Simulation summary

r2SCAN gives CHf$_{2}$Sn$_{2}$ (P6$_{3}$/mmc) a shear modulus G of 76 GPa and a Young's modulus (Y) of 189 GPa.
r2SCAN predicts that Ge$_{5}$Mn$_{12}$ (R32) has a shear modulus G of 40.7 GPa, a Young's modulus (Y) of 103 GPa, a Poisson's coefficient ν of 0.26, a density ρ of 6.78 g/cc, a bulk modulus of 71.0 GPa and an A$_{U}$ of 0.35.
r2SCAN gives C$_{4}$CrV$_{4}$ (I4/m) a shear modulus G of 169 GPa and a Young's modulus (Y) of 404 GPa.
r2SCAN predicts that AuRhZr$_{2}$ (Amm2) has a shear modulus G of 44.5 GPa, a Young's modulus (Y) of 122 GPa, a Poisson's coefficient ν of 0.37, a density ρ of 10.4 g/cc, a bulk modulus of 152 GPa and an A$_{U}$ of 2.2.
r2SCAN predicts that Sr2Pd3PtGa4 (P-4m2) has a shear modulus G of 16.7 GPa, a Young's modulus (Y) of 47.3 GPa, a Poisson's coefficient ν of 0.41, a density ρ of 8.08 g/cc, a bulk modulus of 89.9 GPa and an A$_{U}$ of 6.0.
r2SCAN gives ordered Cs$_{0.5}$Li$_{3.5}$P$_{2}$O$_{7}$ (P$\bar{1}$) a shear modulus G of 34.0 GPa, a Young's modulus (Y) of 85.0 GPa, a Poisson's coefficient ν of 0.25, a density ρ of 2.81 g/cc, a bulk modulus of 55.4 GPa and an A$_{U}$ of 0.20.
r2SCAN predicts that GeIrSc (Pnma) has a shear modulus G of 78 GPa and a Young's modulus (Y) of 202 GPa.
r2SCAN predicts that Zr2CuP (P21/m) has a shear modulus G of 91.5 GPa, a Young's modulus (Y) of 229 GPa, a Poisson's coefficient ν of 0.25, a density ρ of 6.73 g/cc, a bulk modulus of 152 GPa and an A$_{U}$ of 0.31.
r2SCAN predicts that Ir$_{2}$PdTi (P4/mmm) has a shear modulus G of 160 GPa, a Young's modulus (Y) of 403 GPa, a Poisson's coefficient ν of 0.26, a density ρ of 15.6 g/cc, a bulk modulus of 279 GPa and an A$_{U}$ of 0.42.
r2SCAN gives As$_{2}$Ba$_{2}$CuO$_{8}$ (C2/m) a shear modulus G of 21.9 GPa, a Young's modulus (Y) of 58.4 GPa, a Poisson's coefficient ν of 0.33, a density ρ of 4.56 g/cc, a bulk modulus of 56.5 GPa and an A$_{U}$ of 2.0.
r2SCAN predicts that MoPt6Cu (P4/mmm) has a shear modulus G of 98.1 GPa, a Young's modulus (Y) of 262 GPa, a Poisson's coefficient ν of 0.33, a density ρ of 18.7 g/cc, a bulk modulus of 264 GPa and an A$_{U}$ of 0.27.
r2SCAN gives In$_{5}$Pd$_{2}$Zr$_{4}$ (P2/m) a shear modulus G of 49.2 GPa, a Young's modulus (Y) of 127 GPa, a Poisson's coefficient ν of 0.29, a density ρ of 8.24 g/cc, a bulk modulus of 97.6 GPa and an A$_{U}$ of 0.31.